Computed values

According to r2SCAN with HSE06 band edges, crystalline TaZrN2 on amorphous Al2O3 with 4.5 O/nm² between them (remark: a learned potential made the glass; doubtful) has a hole injection barrier of 3.621 eV.
At the r2SCAN with hybrid band edges level, the interface between amorphous Y<sub>0.6</sub>Si<sub>0.4</sub>O<sub>1.7</sub> and gallium nitride (remark: a learned potential made the glass) shows a valence-band offset ΔE<sub>v</sub> (barrier for holes from GaN into Y<sub>0.6</sub>Si<sub>0.4</sub>O<sub>1.7</sub>) of 1.338 eV.
At the r2SCAN with HSE06 band edges level, a film of RhW on amorphous alumina (remark: a learned potential made the glass; doubtful) shows a hole injection barrier of 3.909 eV.
According to r2SCAN+rVV10 with HSE06 band edges, a niobium diantimonide (001) [C2/m] contact to bismuth metasilicate (100) [Cmc2<sub>1</sub>] (remark: this method failed a lab check: a barrier's change between two metals on one substrate) has a hole injection barrier of 2.78 eV.
At the r2SCAN with HSE06 band edges level, a film of crystalline Cu<sub>3</sub>Mo on amorphous zirconia, with 7 interfacial O atoms per nm² (remark: a learned potential made the glass; doubtful) shows a hole injection barrier of 3.138 eV.
According to r2SCAN with HSE06 band edges, Sr3Nb on amorphous SiO2 (remark: a learned potential made the glass; doubtful) has a hole injection barrier of 6.466 eV.
At the r2SCAN with HSE06 band edges level, a film of crystalline Hf<sub>3</sub>TaC<sub>4</sub> on amorphous alumina (remark: a learned potential made the glass; doubtful) shows a hole injection barrier of 4.178 eV.
At the r2SCAN+rVV10 with HSE06 band edges level, a ScPt<sub>3</sub>(100) [Pm-3m] contact to PZT 50/50 (110) [I4mm] [perovskite (100)] (remark: this method failed a lab check: a barrier's change between two metals on one substrate) shows a hole injection barrier of 2.59 eV.